Calculated properties

Formula	Symmetry	Theory	Remark	Result
orthorhombic CuTi4N2	Cmcm, No. 63	DFT (r2SCAN)	-	second-order elastic constant C11 378 GPa; second-order elastic constant C12 141 GPa; second-order elastic constant C13 113 GPa; second-order elastic constant C22 341 GPa; second-order elastic constant C23 128 GPa; second-order elastic constant C33 361 GPa
rhombohedral Zn3Ni4	R-3, No. 148	DFT (r2SCAN)	elastically unstable	second-order elastic constant C11 297 GPa; second-order elastic constant C12 146 GPa; second-order elastic constant C13 91.9 GPa; second-order elastic constant C33 347 GPa; second-order elastic constant C44 30.0 GPa; second-order elastic constant C14 -38.1 GPa
tetragonal RuFeTi2	P4/mmm, No. 123	DFT (r2SCAN)	-	second-order elastic constant C11 365 GPa; second-order elastic constant C12 89.1 GPa; second-order elastic constant C13 88.2 GPa; second-order elastic constant C33 386 GPa; second-order elastic constant C44 80.2 GPa; second-order elastic constant C66 84.9 GPa
hexagonal Mn2SbAs	P-6m2, No. 187	DFT (r2SCAN)	-	second-order elastic constant C11 106 GPa; second-order elastic constant C12 48.9 GPa; second-order elastic constant C13 36.4 GPa; second-order elastic constant C33 74.4 GPa; second-order elastic constant C44 46.4 GPa
monoclinic Ca2SrF7	C2/m, No. 12	DFT (r2SCAN)	-	second-order elastic constant C11 119 GPa; second-order elastic constant C12 50.0 GPa; second-order elastic constant C13 55.6 GPa; second-order elastic constant C22 110 GPa; second-order elastic constant C23 46.5 GPa; second-order elastic constant C33 111 GPa
Ni3Si	P63/mmc	DFT (r2SCAN)	-	second-order elastic constant C11 378 GPa; second-order elastic constant C12 172 GPa; second-order elastic constant C13 159 GPa; second-order elastic constant C33 422 GPa; second-order elastic constant C44 47.6 GPa
triclinic FeCuP2O7	P1, No. 1	r2SCAN+U	-	second-order elastic constant C24 -8.9 GPa; second-order elastic constant C25 7.8 GPa; second-order elastic constant C26 39.3 GPa; second-order elastic constant C34 -3.1 GPa; second-order elastic constant C35 38.1 GPa; second-order elastic constant C36 19.6 GPa
rhombohedral AuFeF6	R-3, No. 148	r2SCAN+U	-	second-order elastic constant C11 47.7 GPa; second-order elastic constant C12 -5.0 GPa; second-order elastic constant C13 25.9 GPa; second-order elastic constant C33 72.1 GPa; second-order elastic constant C44 43.5 GPa; second-order elastic constant C14 -21.3 GPa
Zr2AuIn	P4/mmm	DFT (r2SCAN)	-	second-order elastic constant C11 146 GPa; second-order elastic constant C12 98.0 GPa; second-order elastic constant C13 99.7 GPa; second-order elastic constant C33 168 GPa; second-order elastic constant C44 79.1 GPa; second-order elastic constant C66 41.0 GPa
rhombohedral FeMg2BiO6	R3, No. 146	r2SCAN+U	-	second-order elastic constant C11 285 GPa; second-order elastic constant C12 115 GPa; second-order elastic constant C13 97.0 GPa; second-order elastic constant C33 258 GPa; second-order elastic constant C44 84.7 GPa; second-order elastic constant C14 5.0 GPa
monoclinic PdLa2Ge	P2_1/m, No. 11	DFT (r2SCAN)	-	second-order elastic constant C44 30.3 GPa; second-order elastic constant C55 18.6 GPa; second-order elastic constant C66 34.0 GPa; second-order elastic constant C15 -1.4 GPa; second-order elastic constant C25 -6.5 GPa; second-order elastic constant C35 -12.8 GPa
monoclinic OsGe2 (osmium digermanide)	C2/m, No. 12	DFT (r2SCAN)	-	second-order elastic constant C11 388 GPa; second-order elastic constant C12 91.9 GPa; second-order elastic constant C13 113 GPa; second-order elastic constant C22 294 GPa; second-order elastic constant C23 102 GPa; second-order elastic constant C33 346 GPa
orthorhombic Au4LaCa	Imm2, No. 44	DFT (r2SCAN)	-	second-order elastic constant C44 18.8 GPa; second-order elastic constant C55 14.3 GPa; second-order elastic constant C66 16.9 GPa
wurtzite mercury(II) selenide	-	r2SCAN+rVV10	-	second-order elastic constant C11 69.9 GPa; second-order elastic constant C12 48.1 GPa; second-order elastic constant C13 39.6 GPa; second-order elastic constant C33 82.5 GPa; second-order elastic constant C44 10.3 GPa
orthorhombic lutetium chromite	-	r2SCAN+U	-	second-order elastic constant C11 391 GPa; second-order elastic constant C12 144 GPa; second-order elastic constant C13 169 GPa; second-order elastic constant C22 338 GPa; second-order elastic constant C23 124 GPa; second-order elastic constant C33 335 GPa
monoclinic MnH2P3O10·2H2O	P2/c, No. 13	r2SCAN+U+rVV10	-	second-order elastic constant C11 49.4 GPa; second-order elastic constant C12 11.5 GPa; second-order elastic constant C13 13.2 GPa; second-order elastic constant C22 78.2 GPa; second-order elastic constant C23 14.1 GPa; second-order elastic constant C33 78.5 GPa
hexagonal Ga4ScLa	P6/mmm, No. 191	DFT (r2SCAN)	-	second-order elastic constant C11 150 GPa; second-order elastic constant C12 36.7 GPa; second-order elastic constant C13 68.7 GPa; second-order elastic constant C33 73.9 GPa; second-order elastic constant C44 70.4 GPa
rhombohedral MgCsH3	R-3m, No. 166	DFT (r2SCAN)	-	second-order elastic constant C11 51.9 GPa; second-order elastic constant C12 14.9 GPa; second-order elastic constant C13 4.9 GPa; second-order elastic constant C33 72.2 GPa; second-order elastic constant C44 17.5 GPa; second-order elastic constant C14 -1.8 GPa
trigonal RhMn2O6	P-31m, No. 162	r2SCAN+U+rVV10	-	second-order elastic constant C11 288 GPa; second-order elastic constant C12 125 GPa; second-order elastic constant C13 20.1 GPa; second-order elastic constant C33 48.6 GPa; second-order elastic constant C44 11.6 GPa; second-order elastic constant C15 4.5 GPa
orthorhombic RhPd2Ge	Fmmm, No. 69	DFT (r2SCAN)	-	second-order elastic constant C11 244 GPa; second-order elastic constant C12 137 GPa; second-order elastic constant C13 150 GPa; second-order elastic constant C22 254 GPa; second-order elastic constant C23 159 GPa; second-order elastic constant C33 289 GPa
CsCl-type TlTb	-	DFT (r2SCAN)	-	second-order elastic constant C11 71.6 GPa; second-order elastic constant C12 55.7 GPa; second-order elastic constant C44 35.5 GPa
α-CuNaPO4	-	DFT (r2SCAN)	-	second-order elastic constant C11 131 GPa; second-order elastic constant C12 27.5 GPa; second-order elastic constant C13 41.1 GPa; second-order elastic constant C22 52.9 GPa; second-order elastic constant C23 23.6 GPa; second-order elastic constant C33 146 GPa
monoclinic C22H18O8Zn	C2, No. 5	r2SCAN+rVV10	-	second-order elastic constant C44 8.6 GPa; second-order elastic constant C55 4.4 GPa; second-order elastic constant C66 2.9 GPa; second-order elastic constant C15 2.9 GPa; second-order elastic constant C25 -1.4 GPa; second-order elastic constant C35 -0.9 GPa
orthorhombic BeCdSe2	Pmn2_1, No. 31	DFT (r2SCAN)	-	second-order elastic constant C11 92.6 GPa; second-order elastic constant C12 28.3 GPa; second-order elastic constant C13 41.9 GPa; second-order elastic constant C22 123 GPa; second-order elastic constant C23 55.7 GPa; second-order elastic constant C33 87.3 GPa